crystal & space group & theory & volume [Å³/atom] \\
\hline
Nb15In & Pm-3m & r2SCAN meta-GGA & 18.2 \\
Nb3TiC2N2 & P3m1 & DFT (PBEsol) & 10.5 \\
Co$_2$GaAl & No. 123 & r2SCAN meta-GGA & 11.5 \\
NaCaAlIrO$_6$ & No. 85 & r2SCAN meta-GGA & 10.6 \\